Calculated properties

a-C66H34 (at.%, mass density 1.743 g cm⁻³)
functional: r²SCAN+rVV10
remark: a learned potential made the glass; this method failed its lab check; its conductivities tend to be low
Allen-Feldman thermal conductivity at 300 K: 0.970 W/(m K)
thermal diffusivity at 300 K: 0.580 mm²/s

a-(SiO2)0.71(K2O)0.194(P2O5)0.097
functional: r²SCAN+rVV10
remark: a learned potential made the glass; this method failed its lab check; its conductivities tend to be low
Allen-Feldman thermal conductivity at 300 K: 0.581 W/(m K)
thermal diffusivity at 300 K: 0.339 mm²/s

a-(Al2O3)0.77(Y2O3)0.12(K2O)0.11
functional: r²SCAN+rVV10
remark: a learned potential made the glass; this method failed its lab check; its conductivities tend to be low
Allen-Feldman thermal conductivity at 300 K: 1.05 W/(m K)
thermal diffusivity at 300 K: 0.475 mm²/s

amorphous Ga95Zn5 oxide
functional: r²SCAN+rVV10
remark: a learned potential made the glass; this method failed its lab check; its conductivities tend to be low
Allen-Feldman thermal conductivity at 300 K: 0.921 W/(m K)
thermal diffusivity at 300 K: 0.352 mm²/s

a-Si67C33 (at.%, mass density 2.376 g cm⁻³)
functional: r²SCAN+rVV10
remark: a learned potential made the glass; this method failed its lab check; its conductivities tend to be low
Allen-Feldman thermal conductivity at 300 K: 0.839 W/(m K)
thermal diffusivity at 300 K: 0.468 mm²/s

a-Ge5Te85Se10
functional: r²SCAN+rVV10
remark: a learned potential made the glass; this method failed its lab check; its conductivities tend to be low
Allen-Feldman thermal conductivity at 300 K: 0.140 W/(m K)
thermal diffusivity at 300 K: 0.123 mm²/s

a-Hf0.6Al0.4O0.72N0.72
functional: r²SCAN+rVV10
remark: a learned potential made the glass; this method failed its lab check; its conductivities tend to be low
Allen-Feldman thermal conductivity at 300 K: 0.764 W/(m K)
thermal diffusivity at 300 K: 0.313 mm²/s

a-(TiO2)0.556(HfO2)0.333(La2O3)0.111
functional: r²SCAN+rVV10
remark: a learned potential made the glass; this method failed its lab check; its conductivities tend to be low
Allen-Feldman thermal conductivity at 300 K: 0.869 W/(m K)
thermal diffusivity at 300 K: 0.350 mm²/s